First-principles data

crystal & symmetry & functional & result \\
\hline
quaternary Heusler TiFeCoSn & - & DFT (r2SCAN) & plasma frequency 3.45 eV; rms Fermi velocity 4.42 ×10⁵ m/s; resistivity times mean free path 19.5 ×10⁻¹⁶ Ω m² \\
Ga5AlSn & No. 123 & DFT (r2SCAN) & plasma frequency 8.65 eV; rms Fermi velocity 12.5 ×10⁵ m/s; resistivity times mean free path 8.72 ×10⁻¹⁶ Ω m²; lowest plasma frequency 8.22 eV; highest plasma frequency 8.86 eV; resistivity times mean free path along best axis 8.32 ×10⁻¹⁶ Ω m² \\
Cs3YTh2Te6 & C2/m & r2SCAN+rVV10 & plasma frequency 2.30 eV; rms Fermi velocity 3.88 ×10⁵ m/s; resistivity times mean free path 36.8 ×10⁻¹⁶ Ω m²; lowest plasma frequency 1.22 eV; highest plasma frequency 2.68 eV; resistivity times mean free path along best axis 27.1 ×10⁻¹⁶ Ω m² \\
Ba2Pd4Si3 & No. 64 & DFT (r2SCAN) & plasma frequency 2.96 eV; rms Fermi velocity 3.95 ×10⁵ m/s; resistivity times mean free path 24.4 ×10⁻¹⁶ Ω m²; lowest plasma frequency 1.88 eV; highest plasma frequency 3.63 eV; resistivity times mean free path along best axis 16.9 ×10⁻¹⁶ Ω m² \\
Co3Sn5Ge & No. 12 & DFT (r2SCAN) & plasma frequency 3.06 eV; rms Fermi velocity 5.23 ×10⁵ m/s; resistivity times mean free path 35.7 ×10⁻¹⁶ Ω m²; lowest plasma frequency 2.81 eV; highest plasma frequency 3.41 eV; resistivity times mean free path along best axis 29.0 ×10⁻¹⁶ Ω m² \\
La2Pd3Al & P63/mmc & DFT (r2SCAN) & plasma frequency 2.80 eV; rms Fermi velocity 2.51 ×10⁵ m/s; resistivity times mean free path 18.3 ×10⁻¹⁶ Ω m²; lowest plasma frequency 2.31 eV; highest plasma frequency 3.58 eV; resistivity times mean free path along best axis 12.6 ×10⁻¹⁶ Ω m² \\
LuTi2Ga4 & I4/mmm & DFT (r2SCAN) & plasma frequency 2.82 eV; rms Fermi velocity 3.26 ×10⁵ m/s; resistivity times mean free path 21.3 ×10⁻¹⁶ Ω m²; lowest plasma frequency 2.73 eV; highest plasma frequency 2.98 eV; resistivity times mean free path along best axis 20.2 ×10⁻¹⁶ Ω m² \\
La6Sn2GeTe3 & No. 12 & r2SCAN+rVV10 & plasma frequency 1.20 eV; rms Fermi velocity 3.52 ×10⁵ m/s; resistivity times mean free path 135 ×10⁻¹⁶ Ω m²; lowest plasma frequency 1.08 eV; highest plasma frequency 1.31 eV; resistivity times mean free path along best axis 122 ×10⁻¹⁶ Ω m² \\